First-principles data

rhombohedral Mn$_{6}$ZrO$_{8}$ in R$\bar{3}$m, no. 166 was studied in DFT-r2SCAN, where its net magnetic moment equals 0.00 μB per formula unit. Within TM, orthorhombic MnAu$_{2}$In in Pmmm, no. 47 is found to have a total spin moment of 0.00 μB per formula unit. Within DFT-r2SCAN, orthorhombic Pt$_{5}$Cd$_{3}$ in Cmmm, no. 65 is found to have a net magnetisation per formula unit of 0.00 μB. Within DFT-PBEsol, infinite-layer LaNiO$_{2}$ is found to have a total spin moment of 0.08 μB per formula unit. Within DFT-HSE06, monoclinic Mg$_{3}$FeGeO$_{6}$ in C2, no. 5 is found to have a magnetic moment per formula unit of 0.00 μB. Within DFT-PBEsol, DyFe₃B₂ in P6/mmm, No. 191 (remark: another spin order may be lower) is found to have a magnetic moment of 7.24 μB/formula unit. hexagonal HoH$_{3}$O$_{3}$ was studied in HSE03 (remark: other calculations of this phase find no net moment), where its total spin moment equals 4.00 μB per formula unit. monoclinic C$_{12}$H$_{8}$CuI$_{2}$N$_{2}$O$_{4}$ in P2$_{1}$/c, no. 14 was studied in r²SCAN+rVV10, where its magnetic moment per formula unit equals 0.00 μB. Within DFT-PBE, TaWRh3Co3 in P-4m2 (remark: another spin order may be lower) is found to have a total spin moment of 0.55 μB/formula unit. FeCo15Ni4 in P4/mmm was studied in DFT-r2SCAN, where its magnetic moment equals 33.33 μB per formula unit. Within r²SCAN+U, orthorhombic cupric fluoride (CuF$_{2}$) in Cmmm, no. 65 is found to have a net magnetic moment of 0.00 μB per formula unit. Within DFT-PBE, Ru5Cu3 in Im-3m (remark: another spin order may be lower) is found to have a total magnetic moment per formula unit of 3.10 μB.